SnNb2 (Pnma, No. 62) | r2SCAN | calculated density: 8.82 g/cc | energy above the lowest-energy combination of other phases: 21 meV per atom | atomisation energy per atom: 5.53 eV atom⁻¹ | DOS at the Fermi level: 0.47 per eV per atom
antifluorite Li2S (Fm-3m, No. 225) | r2SCAN | calculated density: 1.66 g/cc | energy above the lowest-energy combination of other phases: -789 meV per atom | atomisation energy per atom: 3.55 eV atom⁻¹ [experiment: density = 1.66 g/cm³, cohesive energy = 3.59 eV per atom (heats of formation)]
Pt2RbS3 (R-3m, No. 166) | r2SCAN+rVV10 | calculated density: 6.66 g/cc | energy above the lowest-energy combination of other phases: -49 meV per atom | atomisation energy per atom: 4.51 eV atom⁻¹
ZrVO7P (P213, No. 198) | r2SCAN | calculated density: 2.90 g/cc | energy above the lowest-energy combination of other phases: -6 meV per atom | atomisation energy per atom: 6.24 eV atom⁻¹
MnO (Pmmn, No. 59) | r2SCAN+U | calculated density: 4.16 g/cc | energy above the lowest-energy combination of other phases: 89 meV per atom [experiment: MnO (manganosite, periclase group, Fm-3m): density = 5.365 g/cm³]
As2TeSe2 (C2, No. 5) | rev-vdW-DF2 | calculated density: 5.32 g/cc | energy above the lowest-energy combination of other phases: 39 meV per atom
SrOs2As2 (I4/mmm), no spin | r2SCAN | calculated density: 10.15 g/cc | atomisation energy per atom: 5.17 eV atom⁻¹ | DOS at the Fermi level: 0.45 per eV per atom
CuCaC (C2/m, No. 12), NSP calculation | r2SCAN+rVV10 | calculated density: 4.03 g/cc | atomisation energy per atom: 4.72 eV atom⁻¹ | DOS at the Fermi level: 0.262 per eV per atom
Bi2SCl (R-3m, No. 166) | r2SCAN+rVV10 | calculated density: 6.61 g/cc | energy above the lowest-energy combination of other phases: 67 meV per atom | atomisation energy per atom: 2.93 eV atom⁻¹ | DOS at the Fermi level: 0.13 per eV per atom
Cu2B2SeS3 (Pmn21, No. 31) | PBE | calculated density: 4.48 g/cc | energy above the lowest-energy combination of other phases: 81 meV per atom | atomisation energy per atom: 4.15 eV atom⁻¹
HfKF5 (Pnma, No. 62) | r2SCAN | calculated density: 4.55 g/cc | atomisation energy per atom: 5.51 eV atom⁻¹
LuCoC (P42/mmc) | r2SCAN | calculated density: 9.54 g/cc | DOS at the Fermi level: 0.39 per eV per atom
TiRhAl2 (P3m1) | PBEsol | calculated density: 5.601 g/cc | mean nearest-neighbour distance: 2.621 Å | a: 2.886 Å | c-axis length: 8.416 Å | ⟨d_NN⟩ (Rh site, 12-fold coordination): 2.733 Å
Pb4Ir4Ba3 (I-43m, No. 217) | PBEsol | calculated density: 11.56 g/cc | DOS at the Fermi level: 0.80 per eV per atom
NaK2Sb (Fm-3m, No. 225) | r2SCAN+rVV10 | calculated density: 2.63 g/cc | atomisation energy per atom: 1.88 eV atom⁻¹
Al2ZnNi (P4/mmm, No. 123) | r2SCAN | calculated density: 5.47 g/cc | atomisation energy per atom: 3.59 eV atom⁻¹ | DOS at the Fermi level: 0.42 per eV per atom